DFT results

GAM gives Ca4N2ClI in R-3m a volume of 21.9 A^3/atom.

PET-OMat-S (machine-learned potential) predicts that Ru2GaGe in #225 has a volume of 13.9 A^3/atom.

r²SCAN gives SrMg6Zn4 in #187 a volume of 21.1 A^3/atom.

r²SCAN gives Sc6Co2Sb in #71 a volume of 20.2 A^3/atom.